r2SCAN gives Rb$_{2}$KAg$_{9}$Au$_{6}$ (space group Cmmm) a conventional cell volume (Z = 2) of 795.6 Å³.
r2SCAN gives Ca$_{2}$La$_{2}$O$_{5}$ (space group P2$_{1}$/c) a conventional cell volume of 574.9 Å³, a number of atoms in the cell of 36 and a volume per atom of 15.97 Å³.